Calculated properties

Task: estimate the r2SCAN result for RbVO2(IO3)2 (#2).
Answer: constant-volume heat capacity at 50 K 66 J/(mol K), constant-volume heat capacity at 100 K 122 J/(mol K), constant-volume heat capacity at 200 K 191 J/(mol K), constant-volume heat capacity at 298 K 229 J/(mol K), constant-volume heat capacity at 600 K 275 J/(mol K) and constant-volume heat capacity at 1000 K 289 J/(mol K)

Task: estimate the r2SCAN result for TiFe4Ni15 intermetallic (#123).
Answer: E_above_hull 14 meV/atom, cohesive energy per atom 4.84 eV atom⁻¹, DOS at EF 0.59 per eV per atom, bare electronic specific heat coefficient γ 28.0 mJ/(mol K²) and ρ 8.72 g/cc

Q: What does r2SCAN+rVV10 give for K4ZnAs2 (potassium zinc arsenide) (#166)?
A: The phonon entropy at 50 K is 55.3 J/(mol K), the phonon entropy at 100 K is 136.5 J/(mol K), the phonon entropy at 200 K is 242.9 J/(mol K), the phonon entropy at 298 K is 310.1 J/(mol K), the phonon entropy at 600 K is 429.8 J/(mol K) and the phonon entropy at 1000 K is 518.7 J/(mol K).

Task: estimate the r2SCAN result for Ni3Pt (I4/mmm).
Answer: phonon entropy at 50 K 8.8 J/(mol K), phonon entropy at 100 K 36.8 J/(mol K), phonon entropy at 200 K 88.4 J/(mol K), phonon entropy at 298 K 124.4 J/(mol K), phonon entropy at 600 K 191.6 J/(mol K) and phonon entropy at 1000 K 242.0 J/(mol K)

Q: What does r2SCAN give for Pd2Pt8Zn intermetallic (#12)?
A: The E_above_hull is 9 meV/atom, the cohesive energy per atom is 5.17 eV atom⁻¹, the DOS at EF is 1.16 per eV per atom, the bare electronic specific heat coefficient γ is 30.1 mJ/(mol K²), the ρ is 18.48 g/cc and the SOC-corrected formation energy is -0.151 eV atom⁻¹.

Task: estimate the r2SCAN result for ordered BeTe0.6Se0.4 (#119).
Answer: phonon entropy at 50 K 5.0 J/(mol K), phonon entropy at 100 K 15.8 J/(mol K), phonon entropy at 200 K 34.6 J/(mol K), phonon entropy at 298 K 49.6 J/(mol K), phonon entropy at 600 K 80.8 J/(mol K) and phonon entropy at 1000 K 105.4 J/(mol K)

Task: estimate the r2SCAN+U result for Sr3CoInO6 (strontium cobalt indium oxide) (#167).
Answer: constant-volume heat capacity at 50 K 34 J/(mol K), constant-volume heat capacity at 100 K 98 J/(mol K), constant-volume heat capacity at 200 K 184 J/(mol K), constant-volume heat capacity at 298 K 224 J/(mol K), constant-volume heat capacity at 600 K 260 J/(mol K) and constant-volume heat capacity at 1000 K 268 J/(mol K)

Task: estimate the r2SCAN result for ordered Mg0.5Cd0.5PuO4 (#65).
Answer: constant-volume heat capacity at 50 K 21.6 J/(mol K), constant-volume heat capacity at 100 K 54.0 J/(mol K), constant-volume heat capacity at 200 K 99.0 J/(mol K), constant-volume heat capacity at 298 K 120.6 J/(mol K), constant-volume heat capacity at 600 K 141.0 J/(mol K) and constant-volume heat capacity at 1000 K 146.4 J/(mol K)

Q: What does r2SCAN give for Mg5Ag4Ga4 (I4/m)?
A: The E_above_hull is 112 meV/atom, the cohesive energy per atom is 2.48 eV atom⁻¹, the DOS at EF is 0.33 per eV per atom, the bare electronic specific heat coefficient γ is 10.0 mJ/(mol K²) and the ρ is 5.61 g/cc.

Task: estimate the PBEsol+DMFT result for TiTe2 (Fd-3m).
Answer: linear specific heat coefficient γ 1.764 mJ/(mol K²)

Q: What does PBEsol+DMFT give for the (100) surface plane of Ca4Rh2Zn3 intermetallic (#12) (14.5 Å film)?
A: The linear specific heat coefficient γ is 11.313 mJ/(mol K²).

Q: What does PBEsol+DMFT give for V4SiC2S (#187)?
A: The linear specific heat coefficient γ is 15.864 mJ/(mol K²).

Q: What does r2SCAN, harmonic give for BaPbScTaO6 (#160)?
A: The upper bound over lower bound of the lowest forbidden phonon frequency range (DFT-r2SCAN, 1 if there is none) is 1.04, the ZPVE (r²SCAN) is 54.7 meV/atom and the vibrational contribution to the entropy at 298 K using the r²SCAN functional is 254 J/(mol K).

Q: What does r2SCAN give for Zr2Ni2SnSb (zirconium nickel tin antimonide) (#122)?
A: The E_above_hull is 0.0 meV/atom, the cohesive energy per atom is 5.16 eV atom⁻¹, the DOS at EF is 0.40 per eV per atom, the bare electronic specific heat coefficient γ is 5.70 mJ/(mol K²), the ρ is 7.86 g/cc and the SOC-corrected formation energy is -0.742 eV atom⁻¹.

Q: What does r2SCAN give for Li3Al(BO3)2 (#2)?
A: The phonon entropy at 50 K is 5 J/(mol K), the phonon entropy at 100 K is 29 J/(mol K), the phonon entropy at 200 K is 91 J/(mol K), the phonon entropy at 298 K is 154 J/(mol K), the phonon entropy at 600 K is 307 J/(mol K) and the phonon entropy at 1000 K is 444 J/(mol K).

Q: What does r2SCAN+U give for Ba2Ti2O5 (barium titanium oxide) (#123)?
A: The E_above_hull is 60 meV/atom, the DOS at EF is 0.13 per eV per atom, the bare electronic specific heat coefficient γ is 2.88 mJ/(mol K²) and the ρ is 5.75 g/cc.